crystal, space group, method, average net Bader charge per Hf atom [e], average net Bader charge per Fe atom [e], average net Bader charge per Ga atom [e]
HfFeGa5, No. 123, r²SCAN, 1.38, -0.25, -0.23